Simulation summary

r2SCAN+rVV10 with HSE06 band edges gives the rhombohedral NaRhO2 (0001)/rhombohedral RhF3 (01-12) interface a VBO (film relative to the substrate) of 0.680 eV and a CBO (film relative to the substrate) of 0.725 eV. r2SCAN+rVV10 with HSE06 band edges gives the rhombohedral InF3 (01-12)/tetragonal MnF2 (101) interface a VBO (film relative to the substrate) of -3.02 eV and a CBO (film relative to the substrate) of -1.40 eV. r2SCAN+rVV10 with HSE06 band edges predicts that the monoclinic AlGa3N4 (010) [wurtzite (11-20)]/wurtzite-derived Zn2PN3 (100) interface has a VBO (film relative to the substrate) of 0.411 eV and a CBO (film relative to the substrate) of -0.0688 eV. r2SCAN+rVV10 with HSE06 band edges gives the α-GaF3 (01-12)/orthorhombic perovskite YScO3 (110) interface a VBO (film relative to the substrate) of -3.16 eV and a CBO (film relative to the substrate) of -1.70 eV.